First-principles data

At the PET-OMAD-S (machine-learned potential) level, TaTiAl6 [Cmmm] shows a shear modulus (Hill average) of 88.02 GPa, a Young's modulus (Hill average) of 209.7 GPa, a highest zone-centre vibration of the computed cell of 370.7 cm⁻¹, an energy of mixing from TiAl3 and TaAl3 in the I4/mmm structure of -5.207 meV/atom, a Poisson's ratio (Hill average) of 0.191 and a longitudinal speed of sound in a polycrystal of 6.654 km/s.
At the GFN1-xTB (tight binding) level, Sn6O [P-31m, trigonal] shows a shear modulus (Hill average) of 29.71 GPa, a Young's modulus (Hill average) of 84.63 GPa, an elastic constant C11 of 260.2 GPa, an elastic constant C12 of 151.1 GPa, an elastic constant C13 of 145.6 GPa and an elastic constant C33 of 267.1 GPa.
At the PET-OMAD-S (machine-learned potential) level, Hf2ZrC3 [I4/mmm, tetragonal] shows a shear modulus (Hill average) of 150.8 GPa, a Young's modulus (Hill average) of 369.2 GPa, an elastic constant C11 of 419.5 GPa, an elastic constant C12 of 167.7 GPa, an elastic constant C13 of 83.08 GPa and an elastic constant C33 of 504.3 GPa.
According to PET-OMAD-S (machine-learned potential), L12 Pt3Zn [Pm-3m, cubic] has a shear modulus (Hill average) of 69.76 GPa, a Young's modulus (Hill average) of 188.8 GPa, a highest zone-centre vibration of the computed cell of 216.0 cm⁻¹, a Poisson's ratio (Hill average) of 0.353, a longitudinal speed of sound in a polycrystal of 4.062 km/s and a transverse speed of sound in a polycrystal of 1.937 km/s.
According to MACE-MPA-0 (machine-learned potential), WCo2Ag [P4/mmm, tetragonal] has a shear modulus (Hill average) of 74.22 GPa, a Young's modulus (Hill average) of 199.1 GPa, an elastic constant C11 of 298.7 GPa, an elastic constant C12 of 112.6 GPa, an elastic constant C13 of 203.9 GPa and an elastic constant C33 of 271.3 GPa.
At the PET-OMat-S (machine-learned potential) level, Mo3Ag [Pm-3m] shows a shear modulus (Hill average) of 82.81 GPa, a Young's modulus (Hill average) of 218.8 GPa, an elastic constant C11 of 250.7 GPa, an elastic constant C12 of 179.9 GPa, an elastic constant C44 of 144.5 GPa and a Poisson's ratio (Hill average) of 0.321.
At the PET-OMat-S (machine-learned potential) level, TiW2MoSi8 [Cmmm, orthorhombic] shows a shear modulus (Hill average) of 145.8 GPa, a Young's modulus (Hill average) of 349.0 GPa, a Poisson's ratio (Hill average) of 0.197, a longitudinal speed of sound in a polycrystal of 7.215 km/s, a transverse speed of sound in a polycrystal of 4.434 km/s and an elastic Debye temperature of 608.3 K.
At the DFT (PBEsol) level, SnPbSe2 [P4/mmm, tetragonal] shows a shear modulus (Hill average) of 30.00 GPa, a Young's modulus (Hill average) of 76.28 GPa, a highest zone-centre vibration of the computed cell of 104.7 cm⁻¹, a Poisson's ratio (Hill average) of 0.271, a longitudinal speed of sound in a polycrystal of 3.611 km/s and a transverse speed of sound in a polycrystal of 2.023 km/s.
At the r2SCAN+D3(BJ) level, AsPI6 [R3] shows a shear modulus (Hill average) of 6.13 GPa, a Young's modulus (Hill average) of 14.64 GPa, a highest zone-centre vibration of the computed cell of 276.9 cm⁻¹, an energy of mixing from PI3 and AsI3 in the R-3 structure of 4.974 meV/atom and a Poisson's ratio (Hill average) of 0.193.
At the PET-OMAD-S (machine-learned potential) level, Cd2HgS3 [Imm2, orthorhombic] shows a shear modulus (Hill average) of 16.03 GPa, a Young's modulus (Hill average) of 44.13 GPa, a Poisson's ratio (Hill average) of 0.377, a longitudinal speed of sound in a polycrystal of 3.739 km/s, a transverse speed of sound in a polycrystal of 1.663 km/s and an elastic Debye temperature of 191.3 K.
According to PET-OMat-S (machine-learned potential), YTiSn [P4/nmm, tetragonal] has a shear modulus (Hill average) of 34.42 GPa, a Young's modulus (Hill average) of 89.07 GPa, an elastic constant C11 of 97.55 GPa, an elastic constant C12 of 69.44 GPa, an elastic constant C13 of 45.02 GPa and an elastic constant C33 of 135.1 GPa.
At the DFT (PBEsol) level, ZrTaC2 [P4/mmm, tetragonal] shows a shear modulus (Hill average) of 208.7 GPa, a Young's modulus (Hill average) of 504.7 GPa, a Poisson's ratio (Hill average) of 0.209, a longitudinal speed of sound in a polycrystal of 7.356 km/s, a transverse speed of sound in a polycrystal of 4.462 km/s and an elastic Debye temperature of 646.1 K.
According to PET-OMAD-S (machine-learned potential), Cd2STe [P-4m2] has a shear modulus (Hill average) of 14.54 GPa, a Young's modulus (Hill average) of 39.65 GPa, an elastic constant C11 of 75.80 GPa, an elastic constant C12 of 28.83 GPa, an elastic constant C13 of 40.97 GPa and an elastic constant C33 of 61.16 GPa.
At the DFT (PBEsol) level, antifluorite Na2S (+3% equibiaxial strain in (110)) shows a shear modulus (Hill average) of 17.26 GPa, a Young's modulus (Hill average) of 42.00 GPa, an energy relative to the unstrained cell of 6.674 meV/atom, a mean in-plane stress, positive in tension of 1.616 GPa and a Poisson's ratio (Hill average) of 0.217.
According to DFT (r2SCAN), rock-salt PbTe has a shear modulus (Hill average) of 26.60 GPa, a Young's modulus (Hill average) of 66.33 GPa, an elastic constant C11 of 117.3 GPa, an elastic constant C12 of 6.85 GPa, an elastic constant C44 of 15.53 GPa and a Poisson's ratio (Hill average) of 0.247. Experiment gives it a shear modulus of 22 GPa (cubic, polycrystal, 293 K), a Young's modulus of 58 GPa, a C11 of 107.95 GPa (altaite, 298 K), a C12 of 7.64 GPa (altaite, 298 K), a C44 of 13.22 GPa (rock salt, 300 K) and a Poisson's ratio of 0.28 (300 K, ultrasonic pulse-echo).
According to Stillinger-Weber (force field), Cd2SeTe [P-4m2] has a shear modulus (Hill average) of 24.35 GPa, a Young's modulus (Hill average) of 62.37 GPa, an energy relative to the P3m1 structure of -6.38 meV/atom, a Poisson's ratio (Hill average) of 0.281, a longitudinal speed of sound in a polycrystal of 3.702 km/s and a transverse speed of sound in a polycrystal of 2.044 km/s.